DFT-HSE06 run on m-zirconium oxide, complex of germanium replacing zirconium and yttrium replacing zirconium finished: association energy ((Ge_Zr–Y_Zr)^0 from Ge_Zr^+ + Y_Zr^-, > 0 is attractive) = 0.62 eV, association energy ((Ge_Zr–Y_Zr)^- from Ge_Zr^0 + Y_Zr^-, > 0 is attractive) = 0.30 eV, association energy ((Ge_Zr–Y_Zr)^3- from Ge_Zr^2- + Y_Zr^-, > 0 is attractive) = -0.22 eV